DFT results

Q: What does HSE06 + spin-orbit coupling give for orthorhombic Zr$_{3}$Ni$_{4}$Ge$_{4}$ (space group Immm, #71)?
A: The relaxation-time-normalized electrical conductivity of the undoped crystal parallel to the c axis at 300 K is 28 ×10¹⁸ per Ω m s, the relaxation-time-normalized electrical conductivity of the undoped crystal parallel to the c axis at 600 K is 33 ×10¹⁸ per Ω m s and the relaxation-time-normalized electrical conductivity of the undoped crystal parallel to the c axis at 900 K is 39 ×10¹⁸ per Ω m s.

Task: estimate the HSE06 + spin-orbit coupling result for tetragonal MgIn$_{2}$Te$_{4}$ (space group I$\bar{4}$, #82).
Answer: undoped electrical conductivity over relaxation time along the a axis at 900 K 9.7e-05 ×10¹⁸ per Ω m s and relaxation-time-normalized electrical conductivity of the undoped crystal parallel to the c axis at 900 K 6.6e-05 ×10¹⁸ per Ω m s

Task: estimate the r2SCAN + spin-orbit coupling result for Ga2GeSe (space group I-42d) (remark: The undoped crystal's own electrons and holes change the coefficient by 10 μV/K or more up to 10¹⁸ per cm³ at 900 K, and the second set's often at heavier doping and lower temperature too. Those values hang on the gap, and on giving electrons and holes the same relaxation time. r2SCAN usually makes a gap too narrow. HSE06 gives these bands a gap of 1.14 eV).
Answer: undoped electrical conductivity over relaxation time along the a axis at 600 K 0.0030 ×10¹⁸ per Ω m s, undoped electrical conductivity over relaxation time along the a axis at 900 K 0.063 ×10¹⁸ per Ω m s, relaxation-time-normalized electrical conductivity of the undoped crystal parallel to the c axis at 600 K 0.0029 ×10¹⁸ per Ω m s and relaxation-time-normalized electrical conductivity of the undoped crystal parallel to the c axis at 900 K 0.063 ×10¹⁸ per Ω m s

Q: What does HSE06 + spin-orbit coupling give for Ag2SnTe2S (space group Cmc21)?
A: The relaxation-time-normalized electrical conductivity of the undoped crystal parallel to the c axis at 300 K is 0.00016 ×10¹⁸ per Ω m s, the relaxation-time-normalized electrical conductivity of the undoped crystal parallel to the c axis at 600 K is 0.057 ×10¹⁸ per Ω m s and the relaxation-time-normalized electrical conductivity of the undoped crystal parallel to the c axis at 900 K is 0.44 ×10¹⁸ per Ω m s.